First-principles data

Calculations on BaNb<sub>2</sub>O<sub>4</sub> (space group #57) with r2SCAN, harmonic yield a r2SCAN first phonon gap ω<sub>top</sub>/ω<sub>bottom</sub> (no gap = 1) of 1.11, a zero-point energy (r2SCAN) of 65.5 meV atom⁻¹ and an entropy of lattice vibrations at 298 K at the r2SCAN level of 131.6 J/(mol K).
With r²SCAN, we obtain for HoRh6Ge4 (space group P-6m2) an E above hull of 0.0 meV atom⁻¹, a density of states at the Fermi level of 0.35 per eV per atom, a band value of the electronic specific heat coefficient of 8.9 mJ/(mol K²) and a calculated density of 10.58 g cm⁻³.
With r²SCAN, we obtain for CaPt(BO3)2 (space group R-3) a vibrational entropy at 50 K of 7 J/(mol K), a vibrational entropy at 100 K of 30 J/(mol K), a vibrational entropy at 200 K of 88 J/(mol K), a vibrational entropy at 298 K of 142 J/(mol K), a vibrational entropy at 600 K of 270 J/(mol K) and a vibrational entropy at 1000 K of 384 J/(mol K).
Calculations on gamma''-NbNi<sub>3</sub> with r²SCAN yield a vibrational entropy at 50 K of 4.8 J/(mol K), a vibrational entropy at 100 K of 28.8 J/(mol K), a vibrational entropy at 200 K of 78.8 J/(mol K), a vibrational entropy at 298 K of 114.4 J/(mol K), a vibrational entropy at 600 K of 181.6 J/(mol K) and a vibrational entropy at 1000 K of 232.0 J/(mol K).
Calculations on Ti<sub>2</sub>CoRh (space group #123) with r²SCAN yield an E above hull of 0.0 meV atom⁻¹, an atomisation energy per atom of 5.50 eV/atom, a density of states at the Fermi level of 0.64 per eV per atom, a band value of the electronic specific heat coefficient of 6.04 mJ/(mol K²) and a calculated density of 7.61 g cm⁻³.
With r2SCAN+U, we obtain for MgV4O9 (space group P4/n) an isochoric heat capacity C<sub>V</sub> at T = 50 K of 31 J/(mol K), an isochoric heat capacity C<sub>V</sub> at T = 100 K of 99 J/(mol K), an isochoric heat capacity C<sub>V</sub> at T = 200 K of 199 J/(mol K), an isochoric heat capacity C<sub>V</sub> at T = 298 K of 253 J/(mol K), an isochoric heat capacity C<sub>V</sub> at T = 600 K of 316 J/(mol K) and an isochoric heat capacity C<sub>V</sub> at T = 1000 K of 336 J/(mol K).
Calculations on PdNi2AsTe (space group P21/m) with PBEsol+DMFT yield an electronic specific-heat coefficient γ of 8.535 mJ/(mol K²).
With r²SCAN, we obtain for YScAg (space group #107) an E above hull of 58 meV atom⁻¹, an atomisation energy per atom of 3.83 eV/atom, a density of states at the Fermi level of 0.72 per eV per atom, a band value of the electronic specific heat coefficient of 5.10 mJ/(mol K²) and a calculated density of 5.52 g cm⁻³.
Calculations on SrNi<sub>4</sub>O<sub>8</sub> (space group #166) with harmonic phonons in HSE06 (with PBEsol+U's Born charges) yield a lattice vibrational entropy at 298 K from HSE06 harmonic phonons of 192 J/(mol K), a heat capacity at 298 K in the harmonic approximation (HSE06) of 224 J/(mol K), an ω<sub>upper</sub>/ω<sub>lower</sub> of the lowest phonon gap (HSE06, 1 if none) of 1, a HSE06 hybrid-functional frequency of the top Gamma-point mode excluding the LO shift of 678 cm^-1, a minimum phonon frequency ω<sub>min</sub> from the HSE06 hybrid functional (negative if imaginary, otherwise 0) of 0 cm^-1 and a lowest ω<sub>opt</sub>(Γ) from HSE06 (< 0 if imaginary) of 94 cm^-1.
With r²SCAN, we obtain for YScAs<sub>2</sub> (space group #166) an entropy at 298.15 K of 127.76 J/(mol K).
Calculations on CsSO3F (space group P21/c) with r²SCAN yield an isochoric heat capacity C<sub>V</sub> at T = 50 K of 53.4 J/(mol K), an isochoric heat capacity C<sub>V</sub> at T = 100 K of 70.8 J/(mol K), an isochoric heat capacity C<sub>V</sub> at T = 200 K of 91.2 J/(mol K), an isochoric heat capacity C<sub>V</sub> at T = 298 K of 106.2 J/(mol K), an isochoric heat capacity C<sub>V</sub> at T = 600 K of 130.8 J/(mol K) and an isochoric heat capacity C<sub>V</sub> at T = 1000 K of 141.6 J/(mol K).
Calculations on NiSi2 (space group Fm-3m) with PBEsol+DMFT yield an electronic specific-heat coefficient γ of 2.088 mJ/(mol K²).
With GGA-PBEsol, we obtain for ordered Ga<sub>0.25</sub>Al<sub>0.75</sub>Sb (space group #8) a lowest zone-center optical phonon frequency (negative if imaginary) of 41.47 cm^-1, an average linear thermal expansion coefficient at 300 K of 3.343 ppm/°C, a heat-capacity-weighted average of the mode Grüneisen parameters at 300 K of 0.406, a C<sub>p</sub> at 300 K of 46.10 J/(mol K) and an entropy at 298.15 K of 70.22 J/(mol K).
With r²SCAN, we obtain for Mo6Fe3NiN2 (space group P21) an E above hull of 39 meV atom⁻¹, an atomisation energy per atom of 5.34 eV/atom, a density of states at the Fermi level of 0.56 per eV per atom, a band value of the electronic specific heat coefficient of 16.0 mJ/(mol K²) and a calculated density of 9.23 g cm⁻³.
With r²SCAN, we obtain for TiCu<sub>5</sub>Ga<sub>2</sub> (space group #123) an E above hull of 54 meV atom⁻¹, an atomisation energy per atom of 3.88 eV/atom, a density of states at the Fermi level of 0.38 per eV per atom, a band value of the electronic specific heat coefficient of 7.28 mJ/(mol K²) and a calculated density of 8.19 g cm⁻³.
Calculations on Sc<sub>4</sub>Zn<sub>3</sub>Ga (space group #166) with r²SCAN yield an E above hull of 0.0 meV atom⁻¹, an atomisation energy per atom of 3.40 eV/atom, a density of states at the Fermi level of 0.75 per eV per atom, a band value of the electronic specific heat coefficient of 14.08 mJ/(mol K²) and a calculated density of 5.00 g cm⁻³.
With r2SCAN+U, we obtain for MgCoCr4O8 (space group I-4m2) an isochoric heat capacity C<sub>V</sub> at T = 50 K of 15 J/(mol K), an isochoric heat capacity C<sub>V</sub> at T = 100 K of 67 J/(mol K), an isochoric heat capacity C<sub>V</sub> at T = 200 K of 181 J/(mol K), an isochoric heat capacity C<sub>V</sub> at T = 298 K of 249 J/(mol K), an isochoric heat capacity C<sub>V</sub> at T = 600 K of 319 J/(mol K) and an isochoric heat capacity C<sub>V</sub> at T = 1000 K of 337 J/(mol K).
With r²SCAN, we obtain for La<sub>3</sub>Pt<sub>2</sub>Ag<sub>2</sub>Ge<sub>4</sub> (space group #71) an E above hull of 15 meV atom⁻¹, an atomisation energy per atom of 4.93 eV/atom, a density of states at the Fermi level of 0.59 per eV per atom, a band value of the electronic specific heat coefficient of 15.2 mJ/(mol K²), a calculated density of 8.96 g cm⁻³ and a formation enthalpy with spin-orbit coupling of -0.889 eV/atom.
Calculations on LaNi<sub>2</sub>AsN (space group #63) (+3% shear, axes [001] and [010]) with PBEsol+DMFT yield an electronic specific-heat coefficient γ of 10.680 mJ/(mol K²).
Calculations on CoNi<sub>6</sub>Rh (space group #123) with r²SCAN yield an E above hull of 18 meV atom⁻¹, an atomisation energy per atom of 4.75 eV/atom, a density of states at the Fermi level of 0.99 per eV per atom, a band value of the electronic specific heat coefficient of 18.72 mJ/(mol K²) and a calculated density of 9.63 g cm⁻³.
With r²SCAN, we obtain for MoRhSi (space group #62) an E above hull of 43 meV atom⁻¹, an atomisation energy per atom of 5.83 eV/atom, a density of states at the Fermi level of 0.25 per eV per atom, a band value of the electronic specific heat coefficient of 1.77 mJ/(mol K²) and a calculated density of 9.01 g cm⁻³.
Calculations on CaIn<sub>2</sub>O<sub>4</sub> (space group #63) with r²SCAN yield a vibrational entropy at 50 K of 8.4 J/(mol K), a vibrational entropy at 100 K of 35.0 J/(mol K), a vibrational entropy at 200 K of 95.9 J/(mol K), a vibrational entropy at 298 K of 148.4 J/(mol K), a vibrational entropy at 600 K of 256.9 J/(mol K) and a vibrational entropy at 1000 K of 343.0 J/(mol K).
Calculations on Co3Si (space group Fm-3m) (on the lattice of Ru3Si) with PBEsol+DMFT yield an electronic specific-heat coefficient γ of 16.188 mJ/(mol K²).
With r2SCAN+U+rVV10, we obtain for MnS<sub>2</sub>O<sub>6</sub>F<sub>2</sub> (space group #147) an isochoric heat capacity C<sub>V</sub> at T = 50 K of 50 J/(mol K), an isochoric heat capacity C<sub>V</sub> at T = 100 K of 94 J/(mol K), an isochoric heat capacity C<sub>V</sub> at T = 200 K of 146 J/(mol K), an isochoric heat capacity C<sub>V</sub> at T = 298 K of 180 J/(mol K), an isochoric heat capacity C<sub>V</sub> at T = 600 K of 234 J/(mol K) and an isochoric heat capacity C<sub>V</sub> at T = 1000 K of 257 J/(mol K).
Calculations on CoN (space group #187) with PBEsol+DMFT yield an electronic specific-heat coefficient γ of 7.962 mJ/(mol K²).
With PBEsol+DMFT, we obtain for NiVO<sub>4</sub> (space group #74) (+1.2% equibiaxial strain in (001)) an electronic specific-heat coefficient γ of 26.070 mJ/(mol K²).
With r2SCAN+rVV10, we obtain for a-Si:H (22 at.% H, mass density 2.140 g cm⁻³) (remark: a learned potential made the glass) a vibrational entropy (300 K) of 2.10 k_B per atom and a zero-point energy of 92.0 meV atom⁻¹.
Calculations on Hf<sub>6</sub>CoRu<sub>5</sub> (space group #71) with r²SCAN yield an E above hull of 19 meV atom⁻¹, an atomisation energy per atom of 6.97 eV/atom, a density of states at the Fermi level of 0.36 per eV per atom, a band value of the electronic specific heat coefficient of 10.2 mJ/(mol K²), a calculated density of 13.51 g cm⁻³ and a formation enthalpy with spin-orbit coupling of -0.780 eV/atom.
Calculations on Cu2Fe3Al3 (space group Immm) with PBEsol+DMFT yield an electronic specific-heat coefficient γ of 37.912 mJ/(mol K²).
Calculations on Ti<sub>4</sub>WIr<sub>5</sub> (space group #123) with r²SCAN yield an E above hull of 71 meV atom⁻¹, an atomisation energy per atom of 7.00 eV/atom, a density of states at the Fermi level of 0.80 per eV per atom, a band value of the electronic specific heat coefficient of 19.0 mJ/(mol K²), a calculated density of 14.94 g cm⁻³ and a formation enthalpy with spin-orbit coupling of -0.765 eV/atom.
Calculations on IrRh<sub>2</sub>Co<sub>4</sub> (space group #12) with PBEsol+DMFT yield an electronic specific-heat coefficient γ of 68.572 mJ/(mol K²).
Calculations on Gd<sub>2</sub>Cr<sub>3</sub>O<sub>12</sub> (space group #15) with harmonic phonons (r2SCAN, with PBEsol+U's Born charges) yield a r2SCAN first phonon gap ω<sub>top</sub>/ω<sub>bottom</sub> (no gap = 1) of 1.14, a zero-point energy (r2SCAN) of 75.1 meV atom⁻¹, an entropy of lattice vibrations at 298 K at the r2SCAN level of 343 J/(mol K) and a C<sub>V</sub>(298 K) from r2SCAN harmonic phonons of 306 J/(mol K).